According to r2SCAN+D3(BJ), Bi2 Se2 Te1 in R3m, rhombohedral has a cell volume (hexagonal axes) of 462.4 Å³, a number of formula units Z of 3 and a volume per atom of 30.83 Å³. According to DFT-r2SCAN, OsSi2P4 in Pmn21 has a cell volume (Z = 2) of 231.7 Å³. According to DFT-PBE, Cu1 Ga2 Nb1 in P4/mmm, tetragonal has a cell volume (Z = 1) of 60.24 Å³. According to DFT-r2SCAN, In1 O2 S1 Zr4 in P-6m2, hexagonal has a cell volume (8 atoms) of 127.7 Å³.